{"formula": "Cd3BPO7", "sg": "Cm", "xc": "SevenNet-l3i5 (machine-learned potential)", "unit cell volume [Å³]": 661.1, "number of atoms in the cell": 48}
{"formula": "Lu2La2Ge2O", "sg": "I4/mmm", "xc": "DFT (r2SCAN)", "unit-cell volume (Z = 2) [Å³]": 327.1, "volume per atom [Å³]": 23.37}
{"formula": "Ta2NiO6", "sg": "Cmmm", "xc": "PET-OMat-S (machine-learned potential)", "remark": "not the ground state", "unit cell volume [Å³]": 421.1, "number of atoms in the cell": 36}
{"formula": "Ga2Mg", "sg": "P6/mmm", "xc": "PET-OMat-S (machine-learned potential)", "unit cell volume (3 atoms) [Å³]": 57.01}
{"formula": "Ba4Zn2AsPBi2", "sg": "Cm", "xc": "DFT-PBE", "cell volume (20 atoms) [Å³]": 685.6}
{"formula": "YTe3", "sg": "Cmcm", "xc": "r2SCAN+D4", "unit-cell volume [Å³]": 483.0, "number of formula units Z": 4, "volume per atom [Å³]": 30.19}
{"formula": "orthorhombic alpha-CuSCN", "xc": "r2SCAN-L", "conventional cell volume (Z = 8) [Å³]": 521.0}
{"formula": "galena (PbS)", "xc": "optB86b-vdW", "conventional cell volume (8 atoms) [Å³]": 210.9}
{"formula": "CoYSr2O5", "sg": "P2_1", "xc": "r2SCAN+U", "unit cell volume (36 atoms) [Å³]": 507.6}
{"formula": "Al4PAs2Sb", "sg": "P3m1", "xc": "GFN1-xTB (tight binding)", "volume of the conventional unit cell [Å³]": 179.3, "number of atoms in the cell": 8, "volume per atom [Å³]": 22.41}
{"formula": "W2N", "sg": "P6_3/mmc", "xc": "r2SCAN+SOC", "unit cell volume [Å³]": 72.65, "number of formula units Z": 2}
{"formula": "Au", "sg": "Fm-3m", "xc": "DFT-PBE", "unit cell volume (4 atoms) [Å³]": 72.76, "volume per atom [Å³]": 18.19}
{"formula": "SiAs4Se8", "sg": "C222", "xc": "r2SCAN+rVV10", "cell volume [Å³]": 1159, "number of formula units Z": 2}
{"formula": "BN", "sg": "F-43m", "xc": "DFT (LDA)", "unit cell volume [Å³]": 46.10, "number of formula units Z": 4}
{"formula": "Ga2SeS", "sg": "P-6m2", "xc": "PBE+D3(BJ)", "unit cell volume (8 atoms) [Å³]": 185.0}
{"formula": "Mn2Sr3Sb2Te2", "sg": "R-3m", "xc": "DFT (r2SCAN)", "unit cell volume (hexagonal axes, Z = 3) [Å³]": 875.3}
{"formula": "Ir3Ni", "sg": "Pm-3m", "xc": "rSCAN", "remark": "doubtful", "unit cell volume (4 atoms) [Å³]": 54.09, "volume per atom [Å³]": 13.52}
{"formula": "Zn3Cd4S7", "sg": "Imm2", "xc": "Stillinger-Weber (force field)", "unit cell volume [Å³]": 633.1, "number of atoms in the cell": 28}
{"formula": "Ti3Ge", "sg": "Pm-3m", "xc": "DFT (r2SCAN)", "cell volume [Å³]": 63.84, "number of atoms in the cell": 4}
{"formula": "ScLaCoO4", "sg": "I4mm", "xc": "CHGNet 0.3.0 (machine-learned potential)", "cell volume (14 atoms) [Å³]": 175.3}
{"formula": "ordered Rb0.5Na0.5O", "sg": "Pnma", "xc": "DFT (r2SCAN)", "unit cell volume [Å³]": 258.9, "number of atoms in the cell": 16}
{"formula": "Mn3FeSi", "sg": "P213", "xc": "DFT (r2SCAN)", "cell volume V (20 atoms) [Å³]": 257.4, "volume per atom [Å³]": 12.87}
{"formula": "AlPd2KO6", "sg": "P-31m", "xc": "r2SCAN+rVV10", "unit-cell volume (Z = 1) [Å³]": 145.9}
{"formula": "Al2PtZr", "sg": "Pmma", "xc": "DFT-PBEsol", "volume of the conventional unit cell (8 atoms) [Å³]": 131.3, "volume per atom [Å³]": 16.42}